DFT results

formula & symmetry & case & method & (001) out-of-plane strain [%] \\
\hline
tetragonal OPRuY & P4/nmm & -0.5% biaxial strain in the (001) plane & r2SCAN meta-GGA & 0.554 \\